Simulation summary

Q: What does r²SCAN with HSE06 band edges give for a substitutional chromium impurity at the hafnium site (Cr(Hf)) in rhombohedral HfBi2CaO6 [#146] (remark: further charges may be stable)?
A: The FWHM at 300 K of the luminescence from electron capture by a centre of charge 0 is 0.69 eV.

Q: What does r²SCAN with HSE06 band edges give for an oxygen vacancy (V(O)) in orthorhombic Li2Mg2S3O12 [#60] (on the 8d position, fractional coordinates 0.18, 0.17, 0.74) (remark: further charges may be stable)?
A: The FWHM at 300 K of the luminescence from electron capture by a centre of charge +1 is 1.06 eV.

Q: What does r²SCAN with HSE06 band edges give for a substitutional tin impurity at the bismuth site (Sn(Bi)) in zircon-type VBiO4?
A: The emission FWHM at 300 K for hole capture in charge state -1 is 0.56 eV.

Task: estimate the DFT-HSE06 result for a substitutional magnesium impurity at the aluminum site (Mg(Al)) in monoclinic AlGaO3 [#12] (remark: further charges may be stable).
Answer: FWHM at 300 K of the luminescence from electron capture by a centre of charge 0 0.75 eV